Simulation summary

Task: estimate the DFT (PBEsol) result for ordered K$_{0.5}$Li$_{0.5}$F (R$\bar{3}$m, rhombohedral).
Answer: mean electronic relative permittivity 1.726, long-wavelength refractive index (mean over directions) 1.314 and birefringence (extraordinary less ordinary index) -0.017